Calculated properties

[r2SCAN+rVV10] C₁₂H₂₄Br₂N₆S₃Zn (R3): hole mass (in the ab plane) = 21 m_e, hole mass (along c) = 27 m_e
[r2SCAN with HSE06 band edges] Cd₂B₂O₅ (P1̄), Cd vacancy, Wyckoff 2i, at 0.23 0.35 0.09 in direct coordinates (remark: further charges may be stable): zero phonon line (electron capture at charge -1) = 2.39 eV, relaxation energy (electron capture at charge -1) = 1.21 eV, mean phonon energy (electron capture at charge -1) = 82 meV, lower bound on the Huang Rhys factor (electron capture at charge -1) = 14.8, classical barrier to nonradiative capture (electron capture at charge -1) = 0.29 eV, emission peak if radiative (electron capture at charge -1) = 1.18 eV
[r2SCAN+rVV10] KGdMnTe₃ (Cmcm): hole mass (along b) = 0.82 m_e, hole mass (along a) = 1.7 m_e, hole mass (along c) = 3.8 m_e
[r²SCAN] AgTiO(PO₄) (C2/c): electron mass (at 2° from c) = 0.80 m_e, electron mass (at 2° from the normal to the bc plane) = 11 m_e, electron mass (along b) = 12 m_e
[r²SCAN] Y₄Sc₃ (C2/m): mean Bader basin volume (Y) = 28.1 Å³, mean Bader basin volume (Sc) = 31.7 Å³
[r²SCAN] cristobalite-type GeO₂ (P4₁2₁2), temp. 300 K: lattice thermal conductivity within one 100 nm grain (a) = 4.0 W/(m K), lattice thermal conductivity within one 100 nm grain (b) = 4.0 W/(m K), lattice thermal conductivity within one 100 nm grain (c) = 6.5 W/(m K)
[r²SCAN] YPtCuSn₂ (I4̄m2): states at Fermi level with spin-orbit coupling = 0.36 per eV per atom
[r2SCAN with HSE06's shift] amorphous Sb42Te58 (remark: a learned potential made the glass): refractive index at 1550 nm = 4.923